Computed values

Sr vacancy in SrIn2O4 (Pnma) was studied in r2SCAN, against HSE06's band edges, where its donor transition level below the conduction band minimum equals 2.65 eV, its acceptor level position above Ev equals 1.05 eV and its energy separation between the deepest defect level and the nearest band edge equals 1.18 eV.
Within r2SCAN, against HSE06's band edges, As_Si in sinoite (Si2ON2) is found to have a donor transition level below the conduction band minimum of 2.99 eV, an acceptor level position above Ev of 3.62 eV and an energy separation between the deepest defect level and the nearest band edge of 2.99 eV.
Within r2SCAN+rVV10, against HSE06's band edges, Ag_i in Cu2Ba2S3 (C2/m, no. 12) is found to have a donor transition level below the conduction band minimum of 0.31 eV, an acceptor level position above Ev of 1.20 eV and an energy separation between the deepest defect level and the nearest band edge of 0.31 eV.
Mg_i in Sn3GeO8 (Immm, no. 71) was studied in a hydrogen-like model (on r2SCAN's band mass) (remark: a hydrogen-like estimate), where its donor transition level below the conduction band minimum equals 0.02 eV and its energy separation between the deepest defect level and the nearest band edge equals 0.08 eV.
Within r2SCAN+rVV10, against HSE06's band edges, H_i in Mg4TeSe3 (P-3m1, no. 164) is found to have a donor transition level below the conduction band minimum of 0.65 eV, an acceptor level position above Ev of 1.03 eV, an energy separation between the deepest defect level and the nearest band edge of 0.65 eV and a formation energy of interstitial H⁺ with the Fermi level at the valence band maximum of 1.39 eV.
Within r2SCAN, against HSE06's band edges, Ag_i in HfGe2O6 (C2/c, no. 15) is found to have a donor transition level below the conduction band minimum of 1.49 eV, an acceptor level position above Ev of 4.47 eV and an energy separation between the deepest defect level and the nearest band edge of 1.49 eV.
Interstitial H in Ga3AlO6 (P-1) was studied in r2SCAN, against HSE06's band edges, where its donor transition level below the conduction band minimum equals 0.40 eV, its acceptor level position above Ev equals 4.23 eV, its energy separation between the deepest defect level and the nearest band edge equals 0.40 eV and its formation energy of interstitial H⁺ with the Fermi level at the valence band maximum (H2 gas reference) equals -2.06 eV.
Ga_i in ZnCd2Hg2Se5 (I-4m2, no. 119) was studied in a hydrogen-like model (on r2SCAN+rVV10's band mass) (remark: a hydrogen-like estimate), where its donor transition level below the conduction band minimum equals 0.00 eV and its energy separation between the deepest defect level and the nearest band edge equals 0.04 eV.